C₂CaNi (Amm2)
functional: DFT-r2SCAN
energy above the convex hull: 14 meV/atom
cohesive energy E_c: 5.75 eV atom⁻¹
DOS at E_F: 0.09 per eV per atom
γ_band: 0.84 mJ/(mol K²)
volumetric mass density: 4.10 g cm⁻³